Calculated properties

Within r2SCAN+U, Mn7HfO12 [Pa-3] is found to have a total magnetic moment of 29.0 μB per formula unit. LaMn3Si2 [P6/mmm] was studied in PBEsol (remark: another spin order may be lower), where its total magnetic moment equals 5.38 μB per formula unit. IrCo2 [C2/m] was studied in PBE, where its total magnetic moment equals 3.48 μB per formula unit. Sr20LuAu7O32 [I-42m] was studied in r2SCANh, where its total magnetic moment equals 0.00 μB per formula unit. Within r²SCAN, In2VO4(AsO4) [Pmma] is found to have a total magnetic moment of 0.00 μB per formula unit. Within r²SCAN, Rb2IrF6 [P-3m1] is found to have a total magnetic moment of 0.00 μB per formula unit. MnNi2Ga [P4/mmm] was studied in HSE06, where its total magnetic moment equals 4.9 μB per formula unit. Within r²SCAN, CuTiS2 [R3m] is found to have a total magnetic moment of 0.83 μB per formula unit. Within r²SCAN, Fe3Rh2Al [Cmmm] is found to have a total magnetic moment of 9.77 μB per formula unit. Within vdW-DF-cx, SmRh2 [Fd-3m] (remark: 4f moments left out) is found to have a total magnetic moment of 0.00 μB per formula unit. Within r²SCAN, RbSr2AsI2 [P-6m2] is found to have a total magnetic moment of 0.00 μB per formula unit. Sc4HfSiO4(AsO4)4 [Imma] was studied in r²SCAN, where its total magnetic moment equals 0.00 μB per formula unit. Within PBE, Pd5Bi3 [P6_3/mcm] is found to have a total magnetic moment of 0.00 μB per formula unit. sodium metaphosphate (NaPO3) [C2/c] was studied in r²SCAN, where its total magnetic moment equals 0.00 μB per formula unit. Sr2Lu6O11 [Pm] was studied in r²SCAN, where its total magnetic moment equals 0.00 μB per formula unit. Zr7C3O6 [P-31m] was studied in r²SCAN, where its total magnetic moment equals 0.00 μB per formula unit. lead ferrotantalate (Pb2FeTaO6) [P4/mmm] was studied in PBEsol (remark: not the ground state), where its total magnetic moment equals 3.62 μB per formula unit. Rb2HgF4 [R3m] was studied in HSE06, where its total magnetic moment equals 0.00 μB per formula unit. Within PBEsol, Ta3Ir4Co [P4/mmm] (remark: another spin order may be lower) is found to have a total magnetic moment of 2.30 μB per formula unit. Within WC, blossite (copper divanadate) (remark: not the ground state) is found to have a total magnetic moment of 2.00 μB per formula unit. Ge8Se7S [P-1] was studied in r2SCAN+D4, where its total magnetic moment equals 0.00 μB per formula unit. Within r2SCAN+rVV10, β-tricadmium tellurate is found to have a total magnetic moment of 0.00 μB per formula unit. Within r²SCAN, RbGaS2 [C2/c] is found to have a total magnetic moment of 0.00 μB per formula unit. Within r²SCAN, Mg2Ga2O5 [P-1] is found to have a total magnetic moment of 0.00 μB per formula unit. Within r²SCAN, NaSrVSiO6 [F-43m] is found to have a total magnetic moment of 0.00 μB per formula unit. Ni4RhPt [P4/mmm] was studied in r²SCAN, where its total magnetic moment equals 4.48 μB per formula unit. Within r²SCAN, TaIO5 [Pma2] is found to have a total magnetic moment of 0.00 μB per formula unit. Chevrel-phase LaMo6Se8 was studied in r²SCAN, where its total magnetic moment equals 0.68 μB per formula unit. molybdenum(III) fluoride (MoF3) [Cmmm] was studied in HSE06, where its total magnetic moment equals 0.00 μB per formula unit. Within r²SCAN, L12 CoNi3 [Pm-3m] is found to have a total magnetic moment of 4.1 μB per formula unit. Lu3AlO6 [Cmc2_1] was studied in r²SCAN, where its total magnetic moment equals 0.00 μB per formula unit. Mg2FeTa2O8 [C2/c] was studied in r2SCAN+U (remark: the magnetic order is undecided), where its total magnetic moment equals 4.00 μB per formula unit.